Simulation summary

DFT-r2SCAN run on ZrPd₂Pt₈ in C2/m finished: field gradient Vzz (Zr) = -1.75 ×10²¹ V/m², field gradient's asymmetry (Zr) = 0.06, quadrupole coupling size (Zr) = 7.46 MHz, highest NQR line (Zr) = 2.24 MHz, field gradient Vzz (Pd) = 1.42 ×10²¹ V/m²
DFT-r2SCAN run on LaFe2SiC in Cmcm finished: field gradient Vzz (Si) = 2.17 ×10²¹ V/m², field gradient's asymmetry (Si) = 0.09, field gradient Vzz (C) = -2.05 ×10²¹ V/m², field gradient's asymmetry (C) = 0.49
DFT-r2SCAN run on Ir₂NbGa in I4/mmm finished: field gradient Vzz (Nb) = -3.72 ×10²¹ V/m², field gradient's asymmetry (Nb) = 0.00, quadrupole coupling size (Nb) = 28.7 MHz, highest NQR line (Nb) = 4.79 MHz, field gradient Vzz (Ga) = 3.15 ×10²¹ V/m², field gradient's asymmetry (Ga) = 0.00
DFT-r2SCAN run on BaSr₂Mg₃ in P4/mmm finished: field gradient Vzz (Ba) = -3.02 ×10²¹ V/m², field gradient's asymmetry (Ba) = 0.00, quadrupole coupling size (Ba) = 17.2 MHz, highest NQR line (Ba) = 8.61 MHz, field gradient Vzz (Sr) = 0.78 ×10²¹ V/m², field gradient's asymmetry (Sr) = 0.00
r2SCAN+rVV10 run on SrY₅Se₆ in C2/m finished: field gradient Vzz (Sr) = -0.56 ×10²¹ V/m², field gradient's asymmetry (Sr) = 0.02, quadrupole coupling size (Sr) = 4.11 MHz, highest NQR line (Sr) = 0.684 MHz
DFT-r2SCAN run on Ca₂RhIn₃ in P6₃/mmc finished: field gradient Vzz (In) = -12.9 ×10²¹ V/m², field gradient's asymmetry (In) = 0.08, quadrupole coupling size (In) = 241 MHz, highest NQR line (In) = 40.2 MHz
DFT-r2SCAN run on Hf₃Zr₄TaN₈ in R3̄m finished: field gradient Vzz (Hf) = -1.96 ×10²¹ V/m², field gradient's asymmetry (Hf) = 0.66, quadrupole coupling size (Hf) = 159 MHz, highest NQR line (Hf) = 32.6 MHz, field gradient Vzz (Ta) = 0.98 ×10²¹ V/m², field gradient's asymmetry (Ta) = 0.00
DFT-r2SCAN run on VCrNiIr in Pmmm finished: field gradient Vzz (V) = -1.56 ×10²¹ V/m², field gradient's asymmetry (V) = 0.66, quadrupole coupling size (V) = 1.96 MHz, highest NQR line (V) = 0.401 MHz, field gradient Vzz (Cr) = 1.31 ×10²¹ V/m², field gradient's asymmetry (Cr) = 0.65
r2SCAN+U+rVV10 run on K₂CdCrCl₆ in P2₁/c finished: field gradient Vzz (Cr) = -7.45 ×10²¹ V/m², field gradient's asymmetry (Cr) = 0.09, quadrupole coupling size (Cr) = 27.0 MHz, highest NQR line (Cr) = 13.5 MHz
DFT-r2SCAN run on NdNi2Ge2 in I4/mmm finished: field gradient Vzz (Ni) = 0.52 ×10²¹ V/m², field gradient's asymmetry (Ni) = 0.00, quadrupole coupling size (Ni) = 2.04 MHz, highest NQR line (Ni) = 1.02 MHz, field gradient Vzz (Ge) = 9.01 ×10²¹ V/m², field gradient's asymmetry (Ge) = 0.00
DFT-r2SCAN run on Zr3RhAu2Al3 in P-62m finished: field gradient Vzz (Zr) = -5.32 ×10²¹ V/m², field gradient's asymmetry (Zr) = 0.68, quadrupole coupling size (Zr) = 22.7 MHz, highest NQR line (Zr) = 6.32 MHz, field gradient Vzz (Rh) = -6.02 ×10²¹ V/m², field gradient's asymmetry (Rh) = 0.00
DFT-r2SCAN run on Ba₂NF in I4₁/amd finished: field gradient Vzz (Ba) = -19.3 ×10²¹ V/m², field gradient's asymmetry (Ba) = 0.61, quadrupole coupling size (Ba) = 110 MHz, highest NQR line (Ba) = 58.4 MHz, field gradient Vzz (N) = -1.75 ×10²¹ V/m², field gradient's asymmetry (N) = 0.00
DFT-r2SCAN run on YScZn₃ in C2/m finished: field gradient Vzz (Y) = -2.94 ×10²¹ V/m², field gradient's asymmetry (Y) = 0.46, field gradient Vzz (Sc) = -0.89 ×10²¹ V/m², field gradient's asymmetry (Sc) = 0.51, quadrupole coupling size (Sc) = 4.72 MHz, highest NQR line (Sc) = 0.985 MHz
DFT-r2SCAN run on CrPt₈ in I4/mmm finished: field gradient Vzz (Cr) = -0.43 ×10²¹ V/m², field gradient's asymmetry (Cr) = 0.00, quadrupole coupling size (Cr) = 1.56 MHz, highest NQR line (Cr) = 0.781 MHz
DFT-r2SCAN run on Y₃CoRu₂ in P4/mmm finished: field gradient Vzz (Co) = 0.74 ×10²¹ V/m², field gradient's asymmetry (Co) = 0.00, quadrupole coupling size (Co) = 7.47 MHz, highest NQR line (Co) = 1.60 MHz
r2SCAN+U+rVV10 run on HgMnI₂ in R3̄m finished: field gradient Vzz (Mn) = -0.25 ×10²¹ V/m², field gradient's asymmetry (Mn) = 0.00, quadrupole coupling size (Mn) = 1.97 MHz, highest NQR line (Mn) = 0.591 MHz, field gradient Vzz (I) = -0.87 ×10²¹ V/m², field gradient's asymmetry (I) = 0.00
DFT-r2SCAN run on Pb2BrF3 in C2/m finished: field gradient Vzz (Br) = -4.87 ×10²¹ V/m², field gradient's asymmetry (Br) = 0.28, quadrupole coupling size (Br) = 36.4 MHz, highest NQR line (Br) = 18.4 MHz
DFT-r2SCAN run on Au₆In in P4/mmm finished: field gradient Vzz (In) = 1.24 ×10²¹ V/m², field gradient's asymmetry (In) = 0.00, quadrupole coupling size (In) = 23.2 MHz, highest NQR line (In) = 3.86 MHz
DFT-r2SCAN run on BaY₂Si₃O₁₀ in P2₁/m finished: field gradient Vzz (Ba) = 9.57 ×10²¹ V/m², field gradient's asymmetry (Ba) = 0.21, quadrupole coupling size (Ba) = 54.6 MHz, highest NQR line (Ba) = 27.5 MHz, field gradient Vzz (Y) = 5.93 ×10²¹ V/m², field gradient's asymmetry (Y) = 0.65
DFT-r2SCAN run on Ba₃Sc₂NbO₉ in P3̄m1 finished: field gradient Vzz (Sc) = -0.25 ×10²¹ V/m², field gradient's asymmetry (Sc) = 0.00, quadrupole coupling size (Sc) = 1.33 MHz, highest NQR line (Sc) = 0.286 MHz, field gradient Vzz (Nb) = 0.16 ×10²¹ V/m², field gradient's asymmetry (Nb) = 0.00
DFT-r2SCAN run on β-MoSi₂ finished: field gradient Vzz (Mo) = -3.28 ×10²¹ V/m², field gradient's asymmetry (Mo) = 0.17, quadrupole coupling size (Mo) = 1.74 MHz, highest NQR line (Mo) = 0.520 MHz, field gradient Vzz (Si) = -1.59 ×10²¹ V/m², field gradient's asymmetry (Si) = 0.83
r2SCAN+rVV10 run on Ba3Ca2Sb4 in C2/m finished: field gradient Vzz (Ca) = -1.78 ×10²¹ V/m², field gradient's asymmetry (Ca) = 0.61, quadrupole coupling size (Ca) = 1.76 MHz, highest NQR line (Ca) = 0.363 MHz
r2SCAN+U run on VP₃O₉ in P2₁2₁2₁ finished: field gradient Vzz (V) = -7.88 ×10²¹ V/m², field gradient's asymmetry (V) = 0.05, quadrupole coupling size (V) = 9.91 MHz, highest NQR line (V) = 2.12 MHz
DFT-r2SCAN run on Ti₃Rh₄Zn in P4/mmm finished: field gradient Vzz (Rh) = 3.66 ×10²¹ V/m², field gradient's asymmetry (Rh) = 0.11, field gradient Vzz (Zn) = 0.46 ×10²¹ V/m², field gradient's asymmetry (Zn) = 0.00, quadrupole coupling size (Zn) = 1.36 MHz, highest NQR line (Zn) = 0.407 MHz
r2SCAN+rVV10 run on NaSr₂InCl₆ in R3 finished: field gradient Vzz (Na) = 0.132 ×10²¹ V/m², field gradient's asymmetry (Na) = 0.00, quadrupole coupling size (Na) = 0.333 MHz, highest NQR line (Na) = 0.166 MHz, field gradient Vzz (In) = 2.69 ×10²¹ V/m², field gradient's asymmetry (In) = 0.00
DFT-r2SCAN run on LiGa₂SbO₆ in C2/c finished: field gradient Vzz (Li) = 0.033 ×10²¹ V/m², field gradient's asymmetry (Li) = 0.46, quadrupole coupling size (Li) = 0.032 MHz, highest NQR line (Li) = 0.016 MHz, field gradient Vzz (Ga) = -6.71 ×10²¹ V/m², field gradient's asymmetry (Ga) = 0.85
DFT-r2SCAN run on Ti₂Rh₂Au in P4/mbm finished: field gradient Vzz (Ti) = 3.60 ×10²¹ V/m², field gradient's asymmetry (Ti) = 0.39, quadrupole coupling size (Ti) = 21.5 MHz, highest NQR line (Ti) = 4.54 MHz, field gradient Vzz (Rh) = -3.90 ×10²¹ V/m², field gradient's asymmetry (Rh) = 0.77
DFT-r2SCAN run on Ti3CoNi2 in P4/mmm finished: field gradient Vzz (Co) = -0.27 ×10²¹ V/m², field gradient's asymmetry (Co) = 0.00, quadrupole coupling size (Co) = 2.73 MHz, highest NQR line (Co) = 0.584 MHz, field gradient Vzz (Ni) = -0.62 ×10²¹ V/m², field gradient's asymmetry (Ni) = 0.00
DFT-r2SCAN run on Y₆CoSn₂ in Imm2 finished: field gradient Vzz (Sn) = 5.25 ×10²¹ V/m², field gradient's asymmetry (Sn) = 0.13
DFT-r2SCAN run on SrIrGa₃ in Cmcm finished: field gradient Vzz (Sr) = 1.92 ×10²¹ V/m², field gradient's asymmetry (Sr) = 0.70, quadrupole coupling size (Sr) = 14.2 MHz, highest NQR line (Sr) = 2.26 MHz
r2SCAN+rVV10 run on C13H19ClO3 in P-1 finished: field gradient Vzz (Cl) = 32.8 ×10²¹ V/m², field gradient's asymmetry (Cl) = 0.02, quadrupole coupling size (Cl) = 64.7 MHz, highest NQR line (Cl) = 32.4 MHz
r2SCAN+rVV10 run on Sr₂Ge₂Sb in P4/mbm finished: field gradient Vzz (Sr) = 4.60 ×10²¹ V/m², field gradient's asymmetry (Sr) = 0.61, quadrupole coupling size (Sr) = 33.9 MHz, highest NQR line (Sr) = 5.48 MHz, field gradient Vzz (Ge) = -11.5 ×10²¹ V/m², field gradient's asymmetry (Ge) = 0.50